Zr2Ag (space group I4/mmm) was studied in PET-MAD-S 1.6 (machine-learned potential), where its volume of the unit cell (Z = 2) equals 128.4 Å³.
Ba3Ti2O7 (space group Fmm2) was studied in GGA-PBEsol, where its unit cell volume (48 atoms) equals 672.8 Å³.
WMoN2 (space group P3m1) was studied in PET-OMat-S (machine-learned potential), where its cell volume V (16 atoms) equals 163.2 Å³.
BaPbZr2O6 (space group Pmm2) was studied in SevenNet-l3i5 (machine-learned potential), where its conventional cell volume equals 153.7 Å³ and its number of formula units Z equals 1.
SmGaO3 (space group Pnma) was studied in r²SCAN, where its cell volume equals 227.0 Å³, its number of formula units Z equals 4 and its volume per atom equals 11.35 Å³.
ZrSnO4 (space group P2/c) was studied in PBE0, where its conventional cell volume (12 atoms) equals 145.6 Å³ and its volume per atom equals 12.13 Å³.
Au2AlSn (space group P-6m2) was studied in GGA-PBEsol, where its unit-cell volume equals 81.09 Å³ and its number of formula units Z equals 1.
Within vdW-DF-cx, cubic double perovskite strontium aluminum niobate is found to have a unit cell volume (40 atoms) of 474.9 Å³ and a volume per atom of 11.87 Å³.
scandium monocarbide (space group Pnma) was studied in r²SCAN, where its unit cell volume equals 198.7 Å³, its number of formula units Z equals 8 and its volume per atom equals 12.42 Å³.
Within GGA-PBE, TaMoN2 (space group P-6m2) is found to have a volume of the conventional unit cell of 42.49 Å³ and a number of formula units Z of 1.
Within r²SCAN, silver tantalate (space group R-3c) is found to have a cell volume (hexagonal axes, 30 atoms) of 363.6 Å³.
Within r²SCAN, Sc2Mo2AlC2N (space group P63/mmc) is found to have a volume of the unit cell (16 atoms) of 198.6 Å³.
Hf3BeB4C (space group P-6m2) was studied in r²SCAN, where its volume of the unit cell equals 89.28 Å³ and its number of atoms in the cell equals 9.
BaSrSbCl (space group R3m) was studied in r²SCAN, where its volume of the conventional unit cell (hexagonal axes) equals 451.1 Å³ and its number of formula units Z equals 3.
Within r²SCAN, BaAg3F6 (space group Cmmm) is found to have a cell volume V of 362.4 Å³, a number of formula units Z of 2 and a volume per atom of 18.12 Å³.
Within GGA-PBE, Nb2CuCo (space group P4/mmm) is found to have a unit-cell volume (Z = 1) of 58.62 Å³ and a volume per atom of 14.65 Å³.
Within r²SCAN, Nb4AsP3 (space group C2) is found to have a cell volume V of 261.9 Å³ and a number of formula units Z of 2.
Within r²SCAN, Ag5GaAl2 (space group Immm) is found to have a unit-cell volume (16 atoms) of 274.2 Å³.
Pb5SSeTe3 (space group R3m) was studied in GGA-PBEsol, where its cell volume (hexagonal axes, 30 atoms) equals 1193 Å³.
Ag2NiSn (space group Pm) was studied in PW91, where its conventional cell volume (8 atoms) equals 139.8 Å³.
Mg2SnGeP4 (space group I-4) was studied in AM05, where its unit cell volume equals 381.4 Å³ and its number of atoms in the cell equals 16.
Ti6O (space group Cmmm) was studied in r²SCAN, where its volume of the conventional unit cell equals 209.3 Å³ and its number of atoms in the cell equals 14.
Within GGA-PBEsol, AgHgS (space group Cmcm) is found to have a cell volume V of 289.4 Å³ and a number of formula units Z of 4.
Within r²SCAN, Cd4Al6O12Se (space group I-43m) is found to have a unit cell volume (Z = 2) of 704.3 Å³.
Sr4Fe2O7 (space group C2/m) was studied in r2SCAN+U, where its unit-cell volume (26 atoms) equals 371.0 Å³.
Within rev-vdW-DF2, Zr2N (space group Pnnm) is found to have a unit cell volume (6 atoms) of 96.07 Å³ and a volume per atom of 16.01 Å³.
Within GGA-PBEsol, CoCu3Al5 (space group P2/m) is found to have a unit cell volume (Z = 1) of 136.4 Å³.
Within r²SCAN, Ba2PtAg (space group P21/m) is found to have a cell volume V (Z = 2) of 262.3 Å³.
Within GGA-PBEsol, CsPrS2 (space group R-3m) is found to have a unit cell volume (hexagonal axes) of 359.7 Å³ and a number of formula units Z of 3.
NbMoS2Se2 (space group P3m1) was studied in GFN1-xTB (tight binding), where its unit cell volume equals 107.6 Å³, its number of formula units Z equals 1 and its volume per atom equals 17.93 Å³.
Au4I3Cl (space group Cmm2) was studied in rev-vdW-DF2, where its cell volume equals 492.0 Å³, its number of formula units Z equals 2 and its volume per atom equals 30.75 Å³.
Tl4SrV2O8 (space group I41/a) was studied in r2SCAN+rVV10, where its unit cell volume (60 atoms) equals 1059 Å³.